Computed values

DFT (r2SCAN) predicts that CuPSe3 [P42/mnm] has an occupation n_3d per Cu atom of 9.7, a Cu 3d-band center vs. VBM (occupied states) of -1.89 eV, an occupation n_3p per P atom of 3.0, an occupation n_4p per Se atom of 4.4 and a Se 4p-band center vs. VBM (occupied states) of -3.39 eV. DFT (r2SCAN) predicts that the (10-10) surface of TmCuGe [P63/mmc] (ending in CuGe over 2 Tm) has a surface formation energy of 2.0 J m⁻². r2SCAN with HSE06 band edges predicts that a magnesium-for-indium substitution (Mg_In) in zinc indium aluminum oxide (ZnInAlO4) [Cmcm] (growth conditions giving the lowest defect formation energy) (remark: further charges may be stable) has a formation energy E_f of the defect with charge -1 for a Fermi level at the top of the valence band of 2.31 eV. r2SCAN+U predicts that Fe6OF11 [Amm2] has an energy above the hull (EAH) of 15 meV atom⁻¹ and a density ρ of 4.31 g cm⁻³.